DFT results

We ran r2SCAN meta-GGA on CaZr2N3 (P-3m1) and found that its smallest eigenvalue of the plasma frequency tensor is 2.79 eV, its intermediate-to-maximum principal plasma frequency ratio is 1, its solar absorptance of a flat surface is 54 %, its T_vis (daylight, 10 nm thick film) is 84 %, its Q_LSP (−ε′/ε″) at 633 nm is 0.00 and its R(633 nm) is 18 %. When Y3CaTe4 (Pm-3m, #221) (wavelength: 555, thickness: 200) is calculated with DFT (PBEsol), the smallest eigenvalue of the plasma frequency tensor is 5.02 eV, the intermediate-to-maximum principal plasma frequency ratio is 1, the R(555 nm) is 15 %, the Q_LSP (−ε′/ε″) at 555 nm is 0.00, the CIELAB lightness is 46 and the color coordinate a* is 2. We ran r2SCAN meta-GGA on Rb3O (P63/mcm) and found that its smallest eigenvalue of the plasma frequency tensor is 1.70 eV, its intermediate-to-maximum principal plasma frequency ratio is 0.72, its solar absorptance of a flat surface is 75 %, its T_vis (daylight, 10 nm thick film) is 88 %, its Q_LSP (−ε′/ε″) at 633 nm is 0.00 and its R(633 nm) is 15 %. We ran r2SCAN meta-GGA on Nb2O3N (Imm2, #44) and found that its smallest eigenvalue of the plasma frequency tensor is 0.54 eV, its intermediate-to-maximum principal plasma frequency ratio is 0.27, its solar absorptance of a flat surface is 66 %, its T_vis (daylight, 10 nm thick film) is 85 %, its Q_LSP (−ε′/ε″) at 633 nm is 0.00 and its R(633 nm) is 21 %. We ran r2SCAN meta-GGA on Mo2C8O2NCl4 (Amm2, #38) and found that its smallest eigenvalue of the plasma frequency tensor is 0.15 eV, its intermediate-to-maximum principal plasma frequency ratio is 0.31, its solar absorptance of a flat surface is 65 %, its T_vis (daylight, 10 nm thick film) is 82 %, its Q_LSP (−ε′/ε″) at 633 nm is 0.00 and its R(633 nm) is 35 %.